Calculated properties

[HSE06 + SOC] Cu2CdGeSeS3 (Cm), electrons: (S²σ/τ)_max at room temperature = 1.6 ×10¹⁰ W/(m K² s), (S²σ/τ)_max at T = 600 K = 6.7 ×10¹⁰ W/(m K² s), (S²σ/τ)_max at T = 900 K = 15 ×10¹⁰ W/(m K² s)
[HSE06 + SOC] Ca2 N2 Sr1 (P-3m1, no. 164), n-type carriers: (S²σ/τ)_max at room temperature subject to abs(S) ≥ 100 μV/K = 2.1 ×10¹⁰ W/(m K² s)
[r2SCAN + SOC] Ba1 Ge1 O9 Si3 (P-6c2, no. 188), free holes: (S²σ/τ)_max at room temperature = 12 ×10¹⁰ W/(m K² s), (S²σ/τ)_max at T = 600 K = 24 ×10¹⁰ W/(m K² s), (S²σ/τ)_max at T = 900 K = 29 ×10¹⁰ W/(m K² s)
[HSE06 + SOC] As2 Ba1 (Pc, no. 7), n-type carriers: (S²σ/τ)_max at room temperature = 5.9 ×10¹⁰ W/(m K² s), (S²σ/τ)_max at T = 600 K = 15 ×10¹⁰ W/(m K² s), (S²σ/τ)_max at T = 900 K = 22 ×10¹⁰ W/(m K² s)
[HSE06 + SOC] Al1 As3 Ca3 (Pnma, no. 62), free holes: (S²σ/τ)_max at room temperature subject to abs(S) ≥ 100 μV/K = 3.8 ×10¹⁰ W/(m K² s)
[HSE06 + SOC] tetragonal Ru2Si3 (P-4c2), holes: (S²σ/τ)_max at room temperature subject to abs(S) ≥ 100 μV/K = 3.0 ×10¹⁰ W/(m K² s), (S²σ/τ)_max at T = 900 K subject to abs(S) ≥ 100 μV/K = 22 ×10¹⁰ W/(m K² s)
[r2SCAN + SOC] ordered Ba1.5Sr0.5Ge (Ibam, no. 72), n-type carriers (remark: The undoped crystal's own electrons and holes change the coefficient by 10 μV/K or more up to 10¹⁸ per cm³ at 300 K, up to 10¹⁹ at 600 K and up to 10²⁰ at 900 K, and the second set's often at heavier doping and lower temperature too. Those values hang on the gap, and on giving electrons and holes the same relaxation time. r2SCAN usually makes a gap too narrow. HSE06 gives these bands a gap of 0.24 eV): (S²σ/τ)_max at room temperature = 2.9 ×10¹⁰ W/(m K² s), (S²σ/τ)_max at T = 600 K = 12 ×10¹⁰ W/(m K² s), (S²σ/τ)_max at T = 900 K = 22 ×10¹⁰ W/(m K² s)
[r2SCAN + SOC] ramsdellite-type titanium dioxide, free holes: (S²σ/τ)_max at room temperature subject to abs(S) ≥ 100 μV/K = 11 ×10¹⁰ W/(m K² s)
[HSE06 + SOC] Cu2 Mg1 S3 Se1 Si1 (Cm, no. 8), n-type carriers: (S²σ/τ)_max at room temperature subject to abs(S) ≥ 100 μV/K = 2.0 ×10¹⁰ W/(m K² s), (S²σ/τ)_max at T = 600 K subject to abs(S) ≥ 100 μV/K = 27 ×10¹⁰ W/(m K² s)
[r2SCAN + SOC] T2-MgAl2C2, n-type carriers: (S²σ/τ)_max at room temperature = 16 ×10¹⁰ W/(m K² s), (S²σ/τ)_max at T = 600 K = 44 ×10¹⁰ W/(m K² s), (S²σ/τ)_max at T = 900 K = 76 ×10¹⁰ W/(m K² s)
[HSE06 + SOC] B4 Ba2 O11 Sc2 (C2/c, no. 15), free holes: (S²σ/τ)_max at room temperature = 9.6 ×10¹⁰ W/(m K² s), (S²σ/τ)_max at T = 600 K = 14 ×10¹⁰ W/(m K² s), (S²σ/τ)_max at T = 900 K = 13 ×10¹⁰ W/(m K² s)
[HSE06 + SOC] zinc selenide, free holes: (S²σ/τ)_max at T = 600 K subject to abs(S) ≥ 100 μV/K = 23 ×10¹⁰ W/(m K² s)
[HSE06 + SOC] stannite-type copper zinc silicon selenide, free holes: (S²σ/τ)_max at room temperature = 12 ×10¹⁰ W/(m K² s), (S²σ/τ)_max at T = 600 K = 42 ×10¹⁰ W/(m K² s), (S²σ/τ)_max at T = 900 K = 75 ×10¹⁰ W/(m K² s)
[HSE06 + SOC] Hg1 Se4 Si1 Tl2 (I-42m, no. 121), free holes: (S²σ/τ)_max at room temperature = 5.6 ×10¹⁰ W/(m K² s), (S²σ/τ)_max at T = 600 K = 12 ×10¹⁰ W/(m K² s), (S²σ/τ)_max at T = 900 K = 19 ×10¹⁰ W/(m K² s)
[HSE06 + SOC] δ-yttrium sulfide, n-type carriers: (S²σ/τ)_max at room temperature = 3.3 ×10¹⁰ W/(m K² s), (S²σ/τ)_max at T = 600 K = 8.0 ×10¹⁰ W/(m K² s), (S²σ/τ)_max at T = 900 K = 13 ×10¹⁰ W/(m K² s)
[r2SCAN + SOC] chalcopyrite copper indium telluride, n-type carriers (remark: The undoped crystal's own electrons and holes change the coefficient by 10 μV/K or more up to 10¹⁸ per cm³ at 600 K and up to 10¹⁹ at 900 K, and the second set's often at heavier doping and lower temperature too. Those values hang on the gap, and on giving electrons and holes the same relaxation time. r2SCAN usually makes a gap too narrow. HSE06 gives these bands a gap of 0.80 eV): (S²σ/τ)_max at room temperature = 7.4 ×10¹⁰ W/(m K² s), (S²σ/τ)_max at T = 600 K = 26 ×10¹⁰ W/(m K² s), (S²σ/τ)_max at T = 900 K = 49 ×10¹⁰ W/(m K² s)
[r2SCAN + SOC] lanthanum diarsenide (P2_1/c, no. 14), n-type carriers (remark: The undoped crystal's own electrons and holes change the coefficient by 10 μV/K or more up to 10¹⁸ per cm³ at 300 K, up to 10¹⁹ at 600 K and up to 10²⁰ at 900 K, and the second set's often at heavier doping and lower temperature too. Those values hang on the gap, and on giving electrons and holes the same relaxation time. r2SCAN usually makes a gap too narrow. HSE06 gives these bands a gap of 0.37 eV): (S²σ/τ)_max at room temperature = 7.2 ×10¹⁰ W/(m K² s), (S²σ/τ)_max at T = 600 K = 18 ×10¹⁰ W/(m K² s), (S²σ/τ)_max at T = 900 K = 30 ×10¹⁰ W/(m K² s)
[HSE06 + SOC] CuMg2GaS4 (I-42m), electrons: (S²σ/τ)_max at room temperature = 2.0 ×10¹⁰ W/(m K² s), (S²σ/τ)_max at T = 600 K = 6.1 ×10¹⁰ W/(m K² s), (S²σ/τ)_max at T = 900 K = 16 ×10¹⁰ W/(m K² s)
[r2SCAN + SOC] Mo2 O11 V2 (R-3m, no. 166), n-type carriers (remark: The undoped crystal's own electrons and holes change the coefficient by 10 μV/K or more up to 10¹⁹ per cm³ at 900 K, and the second set's often at heavier doping and lower temperature too. Those values hang on the gap, and on giving electrons and holes the same relaxation time. r2SCAN usually makes a gap too narrow. HSE06 gives these bands a gap of 1.74 eV): (S²σ/τ)_max at room temperature subject to abs(S) ≥ 100 μV/K = 8.7 ×10¹⁰ W/(m K² s)
[HSE06 + SOC] Cr1 Cu2 S4 (I-42m, no. 121), n-type carriers: (S²σ/τ)_max at room temperature = 13 ×10¹⁰ W/(m K² s), (S²σ/τ)_max at T = 600 K = 30 ×10¹⁰ W/(m K² s), (S²σ/τ)_max at T = 900 K = 37 ×10¹⁰ W/(m K² s)
[HSE06 + SOC] S4 Sc1 Ta1 (P2/m, no. 10), free holes: (S²σ/τ)_max at room temperature = 13 ×10¹⁰ W/(m K² s), (S²σ/τ)_max at T = 600 K = 34 ×10¹⁰ W/(m K² s), (S²σ/τ)_max at T = 900 K = 58 ×10¹⁰ W/(m K² s)
[HSE06 + SOC] SnNbF7 (P21/m), holes: (S²σ/τ)_max at room temperature = 16 ×10¹⁰ W/(m K² s), (S²σ/τ)_max at T = 600 K = 25 ×10¹⁰ W/(m K² s), (S²σ/τ)_max at T = 900 K = 28 ×10¹⁰ W/(m K² s)
[HSE06 + SOC] Cs2LiScI6 (P-3m1), holes: (S²σ/τ)_max at room temperature subject to abs(S) ≥ 100 μV/K = 11 ×10¹⁰ W/(m K² s)
[r2SCAN + SOC] BaNb2V2O11 (R-3m), electrons: (S²σ/τ)_max at room temperature = 8.5 ×10¹⁰ W/(m K² s), (S²σ/τ)_max at T = 600 K = 26 ×10¹⁰ W/(m K² s), (S²σ/τ)_max at T = 900 K = 38 ×10¹⁰ W/(m K² s)
[r2SCAN + SOC] Cd5 O1 S4 (I-4m2, no. 119), free holes (remark: The undoped crystal's own electrons and holes change the coefficient by 10 μV/K or more up to 10¹⁸ per cm³ at 900 K, and the second set's often at heavier doping and lower temperature too. Those values hang on the gap, and on giving electrons and holes the same relaxation time. r2SCAN usually makes a gap too narrow): (S²σ/τ)_max at room temperature = 12 ×10¹⁰ W/(m K² s), (S²σ/τ)_max at T = 600 K = 25 ×10¹⁰ W/(m K² s), (S²σ/τ)_max at T = 900 K = 42 ×10¹⁰ W/(m K² s)
[r2SCAN + SOC] Ca3 P4 (Fdd2, no. 43), free holes (remark: The undoped crystal's own electrons and holes change the coefficient by 10 μV/K or more up to 10¹⁹ per cm³ at 900 K, and the second set's often at heavier doping and lower temperature too. Those values hang on the gap, and on giving electrons and holes the same relaxation time. r2SCAN usually makes a gap too narrow. HSE06 gives these bands a gap of 1.47 eV): (S²σ/τ)_max at room temperature = 15 ×10¹⁰ W/(m K² s), (S²σ/τ)_max at T = 600 K = 25 ×10¹⁰ W/(m K² s), (S²σ/τ)_max at T = 900 K = 34 ×10¹⁰ W/(m K² s)